DFT results

Within PBE+U, BaFe2HfO6 (space group R-3c) is found to have a volume of the unit cell (hexagonal axes, Z = 6) of 934.2 Å³.